Simulation summary

orthorhombic PdNi2 (Fmmm, No. 69)
functional: EAM (force field)
cell volume V (12 atoms): 148.6 Å³
volume per atom: 12.38 Å³

tetragonal IrPd2NiGe2 (P-4m2, No. 115)
functional: GGA-PBEsol
unit cell volume (6 atoms): 85.61 Å³
volume per atom: 14.27 Å³

rock-salt ZrN
functional: rev-vdW-DF2
cell volume (Z = 4): 96.01 Å³
volume per atom: 12.00 Å³

rhombohedral MoSi2N4 (R3m, No. 160)
functional: r2SCAN meta-GGA
cell volume (hexagonal axes): 222.0 Å³
number of atoms in the cell: 21
volume per atom: 10.57 Å³

hexagonal Hf4AuGaN2 (P-6m2, No. 187)
functional: r2SCAN meta-GGA
unit cell volume: 125.0 Å³
number of atoms in the cell: 8

monoclinic HfNb2Ga3 (P2/m, No. 10)
functional: r2SCAN meta-GGA
unit-cell volume (6 atoms): 101.3 Å³
volume per atom: 16.89 Å³

cubic Mn3Si (Fm-3m, No. 225)
functional: vdW-DF3-opt2
cell volume (16 atoms): 173.9 Å³

double perovskite La2MgTiO6
functional: AM05
conventional cell volume: 242.0 Å³
number of atoms in the cell: 20

tetragonal FeCuCo2Mn2Ni2 (P4mm, No. 99)
functional: PET-OMat-S (machine-learned potential)
cell volume: 93.47 Å³
number of formula units Z: 1
volume per atom: 11.68 Å³

trigonal SiC3O8 (P3m1, No. 156)
functional: GGA-PBE
cell volume (12 atoms): 187.2 Å³

trigonal Li2Cu5S5 (P3m1, No. 156)
functional: r2SCAN meta-GGA
conventional cell volume (Z = 2): 381.1 Å³

cubic Mn2TiSi (Fm-3m, No. 225)
functional: r2SCAN meta-GGA
cell volume (16 atoms): 190.1 Å³

orthorhombic Ti5Zn3 (Cmmm, No. 65)
functional: r2SCAN meta-GGA
unit cell volume: 251.4 Å³
number of atoms in the cell: 16

monoclinic K2SrNpTe4 (P2/m, No. 10)
functional: r2SCAN+rVV10
volume of the conventional unit cell: 299.8 Å³
number of atoms in the cell: 8

sperrylite (PtAs2)
functional: SevenNet-0 (machine-learned potential)
unit cell volume: 222.5 Å³
number of formula units Z: 4

orthorhombic Ba2Sr2MoRuO8 (Amm2, No. 38)
functional: DFT-LDA
cell volume V: 392.6 Å³
number of atoms in the cell: 28

tetragonal Fe2RhCo2NiGa2 (P-4m2, No. 115)
functional: HSE06 hybrid DFT
volume of the conventional unit cell: 99.71 Å³
number of atoms in the cell: 8

Ca2OTe (P4/nmm)
functional: GGA-PBEsol
volume of the unit cell: 177.6 Å³
number of formula units Z: 2
volume per atom: 22.20 Å³

tetragonal Mg4CuO5 (I4/mmm, No. 139)
functional: SevenNet-l3i5 (machine-learned potential)
cell volume V (Z = 2): 192.2 Å³
volume per atom: 9.608 Å³

B19 VPt
functional: optB88-vdW
unit-cell volume (4 atoms): 57.24 Å³

orthorhombic Ti13Ge2O30 (Pmmm, No. 47)
functional: r2SCAN meta-GGA
volume of the conventional unit cell: 496.8 Å³
number of formula units Z: 1

MgZnO2 (P3m1)
functional: DFT-LDA
unit cell volume: 46.53 Å³
number of formula units Z: 1

monoclinic HfZrBr8 (P2, No. 3)
functional: rVV10
volume of the conventional unit cell: 320.8 Å³
number of formula units Z: 1

RhAu3Sb2 (Pm)
functional: r2SCAN+rVV10
cell volume V: 1428 Å³
number of atoms in the cell: 72
volume per atom: 19.84 Å³